Formula  Space group  experimental value  Functional  Result
monoclinic SrKBP2O8  Cc, no. 9  SrKBP2O8 (tetragonal, I-42d): density 3.1 g/cm³ (calculated from X-ray cell)  r2SCAN  energy above hull 0.0 meV/atom; cohesive energy 5.69 eV/atom; density 3.06 g/cm³
triclinic PbH2F14As2  P-1, no. 2  -  r²SCAN+rVV10  energy above hull 15 meV/atom; cohesive energy 3.63 eV/atom; density 4.03 g/cm³; formation energy with spin-orbit coupling -2.227 eV/atom
trigonal Ir2SrAs2  P3_221, no. 154  -  r2SCAN  energy above hull 0.0 meV/atom; cohesive energy 5.08 eV/atom; density 9.97 g/cm³; formation energy with spin-orbit coupling -0.703 eV/atom
orthorhombic MgSrBaS3  Pnma, no. 62  -  r²SCAN+rVV10  energy above hull 32 meV/atom; cohesive energy 4.72 eV/atom; density 3.69 g/cm³
monoclinic SnCrTlS4  Pm, no. 6  -  r²SCAN+rVV10  energy above hull 0.0 meV/atom; cohesive energy 3.86 eV/atom; density 4.93 g/cm³; formation energy with spin-orbit coupling -0.707 eV/atom
rhombohedral Gd6BCl12  R-3, no. 148  -  r²SCAN+rVV10  energy above hull 21 meV/atom; cohesive energy 4.85 eV/atom; density 4.47 g/cm³
orthorhombic Ca3GeS4  Pmm2, no. 25  -  r2SCAN  energy above hull 61 meV/atom; cohesive energy 4.62 eV/atom; density 2.94 g/cm³
Rb2PbZn2Se4  C2/m  -  r²SCAN+rVV10  energy above hull 20 meV/atom; cohesive energy 3.11 eV/atom; density 5.34 g/cm³; formation energy with spin-orbit coupling -0.980 eV/atom
monoclinic AgLaCaSe3  P2_1/m, no. 11  -  r²SCAN+rVV10  energy above hull 87 meV/atom; cohesive energy 4.67 eV/atom; density 5.44 g/cm³
trigonal NbKRbBr6  P-31c, no. 163  -  r²SCAN+rVV10  energy above hull 79 meV/atom; cohesive energy 3.37 eV/atom; density 3.45 g/cm³
Ba(AsF6)2  P-1  -  r²SCAN+rVV10  energy above hull 0.0 meV/atom; cohesive energy 4.06 eV/atom; density 4.38 g/cm³
rhombohedral Sr6ScGaB6O18  R-3, no. 148  -  r2SCAN  energy above hull 0.0 meV/atom; cohesive energy 6.35 eV/atom; density 4.33 g/cm³